DFT results

monoclinic Ba6CuAg2 in P2_1/c, #14 / DFT (r2SCAN) / volume of the unit cell (18 atoms): 825.1 Å³
Cr2TaNbC4 in Cmmm / DFT-PBEsol / volume of the unit cell (16 atoms): 159.4 Å³
monoclinic La2Mo4O15 in P2_1/c, #14 / DFT-PBEsol / cell volume (84 atoms): 1219 Å³
tetragonal tungsten digermanide in I4/mmm, #139 / DFT (r2SCAN) / unit cell volume (Z = 2): 90.36 Å³
SrIn2O4 in Fd-3m / DFT (r2SCAN) / unit cell volume (Z = 8): 849.5 Å³
MoSeTe in P-3m1 / rev-vdW-DF2 / unit cell volume (6 atoms): 138.2 Å³
tetragonal copper(II) oxide in P4_2/mmc, #131 / PET-OMAD-S (machine-learned potential) / cell volume V (4 atoms): 42.68 Å³ / volume per atom: 10.67 Å³
cubic OsAl in Pm-3m, #221 / DFT-PBEsol / unit cell volume: 26.86 Å³ / number of atoms in the cell: 2
tetragonal LaYAs in I4/mmm, #139 / r²SCAN+rVV10 / volume of the unit cell: 307.8 Å³ / number of atoms in the cell: 12
tetragonal NdCuIn3 in I4mm, #107 / DFT-PBEsol / cell volume V (10 atoms): 229.9 Å³
tetragonal HfTi3Ga4Sb4 in I4mm, #107 / r²SCAN+SOC / unit-cell volume: 475.6 Å³ / number of formula units Z: 2
monoclinic SiSSe in Cc, #9 / PET-MAD-S 1.6 (machine-learned potential) / unit cell volume: 291.9 Å³ / number of formula units Z: 4
Tl2BiO5 in C2/c / DFT-PBEsol / unit cell volume (Z = 4): 487.1 Å³
trigonal Sr2H3I in P-3m1, #164 / r²SCAN+rVV10 / cell volume V (6 atoms): 116.9 Å³ / volume per atom: 19.49 Å³
PtS in P42/mmc / PET-MAD-S 1.6 (machine-learned potential) / volume of the unit cell (Z = 2): 74.53 Å³
zinc-blende boron phosphide in F-43m, #216 / DFT (r2SCAN) / conventional cell volume (8 atoms): 93.08 Å³ / volume per atom: 11.64 Å³
RuCrP2 in Pmc21 / DFT-PBEsol / cell volume V: 98.96 Å³ / number of atoms in the cell: 8
orthorhombic GaAlAs2 in Pmc2_1, #26 / PBE+D4 / volume of the conventional unit cell (8 atoms): 182.1 Å³
triclinic PtPd2Ge4 in P-1, #2 / DFT (r2SCAN) / cell volume V (7 atoms): 119.8 Å³
cubic Cs2KTlCl6 in Fm-3m, #225 / r²SCAN+rVV10 / unit cell volume (Z = 4): 1324 Å³
triclinic CuNbO3F in P-1, #2 / DFT (r2SCAN) / volume of the conventional unit cell: 149.9 Å³ / number of formula units Z: 2
orthorhombic Sr2Au in Pnnm, #58 / hybrid DFT (HSE06) / conventional cell volume: 255.6 Å³ / number of atoms in the cell: 6 / volume per atom: 42.60 Å³
MgZn(CN2)2 in C2/m / hybrid DFT (HSE06) / volume of the conventional unit cell: 173.4 Å³ / number of atoms in the cell: 16
triclinic Cu4AlGa3Se2Te6 in P1, #1 / MACE-MPA-0 (machine-learned potential) / conventional cell volume: 430.7 Å³ / number of atoms in the cell: 16
Ba2Ta3Nb12O32 in R3 / DFT (r2SCAN) / unit cell volume (hexagonal axes, Z = 3): 1877 Å³
monoclinic MgCdHgSe3 in Cm, #8 / PET-OMAD-S (machine-learned potential) / volume of the conventional unit cell (Z = 2): 331.7 Å³ / volume per atom: 27.64 Å³
cubic LiZrPtGa in F-43m, #216 / PET-OMat-S+D3(BJ) (machine-learned potential) / unit cell volume: 245.5 Å³ / number of formula units Z: 4
triclinic Sn2SiGeS4Se4 in P-1, #2 / HSE06+D3 / cell volume: 279.4 Å³ / number of formula units Z: 1 / volume per atom: 23.29 Å³
trigonal Ge2Bi2S5 in P-3m1, #164 / DFT (LDA) / volume of the unit cell (Z = 1): 196.5 Å³
Mn5As in Cmmm / MACE-MPA-0 (machine-learned potential) / volume of the conventional unit cell (Z = 2): 138.5 Å³
cubic CdPb3Se4 in Pm-3m, #221 / PET-OMat-S (machine-learned potential) / unit-cell volume (8 atoms): 229.2 Å³ / volume per atom: 28.65 Å³
orthorhombic InAlS2 in Ima2, #46 / DFT-PBEsol / unit cell volume: 368.6 Å³ / number of formula units Z: 4